Simulation summary

formula, space group, case, functional, result
AlIn5N6, #156, -, LDA, computed VBM–CBM gap 0.15 eV
SrCuScS3, Cmcm, "F on S's site, site 8f at 0 0.37 0.56", HSE, (+/0) thermodynamic transition level above the valence band edge 1.85 eV; (+/0) thermodynamic transition level below the conduction band edge 0.04 eV
LaInOSe2, P4/nmm, -, MACE-MPA-0 (machine-learned potential), formation energy from the elements -1.87 eV per atom
Ni3Ti5, #229, -, GGA-PBEsol, softest optical mode frequency at q = 0 (negative if unstable) 35.04 cm⁻¹